DFT results

r²SCAN run on orthorhombic Pd5AuGa6 (Cmmm) finished: plasma frequency ωp = 6.79 eV, rms Fermi velocity ⟨v_F²⟩^(1/2) = 9.87 ×10⁵ m/s, product of resistivity and mean free path = 10.7 ×10⁻¹⁶ Ω m², ħω_p,min = 6.53 eV, maximum Drude plasma frequency = 7.00 eV, resistivity × MFP along the best axis = 10.3 ×10⁻¹⁶ Ω m²
r²SCAN run on YCo2BP (I4mm) finished: worst-axis ρ0λ = 19.8 ×10⁻¹⁶ Ω m²
r2SCAN+rVV10 run on orthorhombic SrGa2Se4 (Cccm), 600 K finished: median heat-carrier MFP = 13 nm, κ-weighted median phonon speed = 1.9 km s⁻¹, median relaxation time of heat-carrying phonons = 6.6 ps
r²SCAN run on orthorhombic La5RuZn2 (Pbam) finished: volume-specific absorption cross-section σ_abs/V of a small sphere in H₂O (400–700 nm) = 18 μm²/μm³, volume-specific absorption cross-section σ_abs/V of a small sphere in H₂O (700–1350 nm) = 4.8 μm²/μm³
r2SCAN+U run on Ba3Cr2WO9 (P63/mmc) finished: VB1–VB2 splitting in the spin channel of the VBM = 0.00 eV
r²SCAN run on orthorhombic LaCu3Zn2 (Cmmm) finished: V/N = 16 A^3/atom
DD-RSH-CAM run on trigonal Hf4ZrSSe9 (P3m1), Zr_Hf^0 defect (site 3 of 4), periodic cell with 45 atoms finished: calculated widest DOS gap near the Fermi level EF = 1.111 eV, calculated HOMO-LUMO gap = 1.111 eV
r²SCAN run on tetragonal TiWIr2Pt2Zn2 (P-4m2) finished: density ρ = 16.26 g/cc, ΔE vs. competing phases = 122 meV/atom, cohesive energy = 5.69 eV/atom, N(EF) = 0.37 per eV per atom